At the derived from AMSET without the carriers' screening of phonons (r2SCAN's bands fitted to HSE06's, with spin-orbit coupling), and from the phonons' Boltzmann equation (r2SCAN) level, tetragonal Zn2OS [#122] shows a ZT_max (p-type, T = 900 K, κph scaled from 300 K) of 0.101.